DFT results

Compound & Symmetry & System & observed & Theory & Remark & Result \\
\hline
orthorhombic SiS2 & - & Cr_Si & - & r2SCAN+rVV10 with HSE06 band edges & - & number of unpaired electrons in the +1 charge state 1; number of unpaired electrons in the 0 charge state 2; number of unpaired electrons in the -1 charge state 3 \\
Hf2FeIr & No. 123 & - & - & DFT (r2SCAN) & - & average Bader charge of Hf 1.51 e; average Bader charge of Fe -1.19 e; average Bader charge of Ir -1.83 e \\
crystalline HfTaN2/Al2O3 interface, with 7 O/nm² at the interface & - & - & - & DFT (r2SCAN) & a learned potential made the glass & electrode work function (WF) after interface cleavage 5.359 eV \\
Nb6VFe & No. 139 & - & - & DFT (r2SCAN) & - & occupation n_4d per Nb atom 4.3; occupied Nb 4d band centre relative to EF -1.88 eV; occupation n_3d per V atom 3.9; occupied V 3d band centre relative to EF -1.37 eV; occupation n_3d per Fe atom 6.7; occupied Fe 3d band centre relative to EF -2.07 eV \\
monoclinic LiYO2 & - & CB electrons & - & r2SCAN+SOC & - & thermopower S with 1e+18 carriers/cm³ at 300 K -404 μV/K; thermopower S with 1e+19 carriers/cm³ at 300 K -214 μV/K; thermopower S with 1e+20 carriers/cm³ at 300 K -69 μV/K \\
Al2O3(0001) (corundum type)–Mg(0001) interface & - & - & Mg on Al2O3 (amorphous): Schottky barrier for electrons = 2.6 eV (ALD film on (100) Si, not crystallized, internal photoemission) & r2SCAN+rVV10 with HSE06 band edges & - & n-type Schottky barrier 3.85 eV \\
ordered LaMg0.5Zn1.5 & No. 164 & - & - & DFT (r2SCAN) & metallic, and in good metals electrons carry most of the heat & B/G ratio 2.11; longitudinal sound velocity 3.76 km/s; S-wave velocity VS 2.02 km/s; mean acoustic wave velocity 2.26 km/s; Debye temperature (ΘD) 234 K; minimal lattice thermal conductivity (k_min) 0.53 W m⁻¹ K⁻¹ \\
LaMoN3 & No. 26 & uniaxial ε_[010] = +1.6%, ε⊥ = 0 & - & DFT (r2SCAN) & - & minimum optical phonon frequency ω_min at the Γ point (imaginary modes negative) 52.65 1/cm; average ε∞ 10.80; long-wavelength refractive index n∞ averaged over polarisation directions 3.286 \\
CuSiO & No. 21 & - & - & DFT (r2SCAN) & - & E_f -1.45 eV atom⁻¹ \\
CuAl2(P2O7)2 & No. 14 & - & - & hybrid DFT (HSE06) & - & computed minimum direct energy gap 4.27 eV \\
Sr6Ga5N & R-3c & - & - & DFT (r2SCAN) & - & computed band-gap energy 0.00 eV \\
FeOF & No. 62 & - & - & r2SCAN+U & - & cell volume per atom 12.0 Å³/atom \\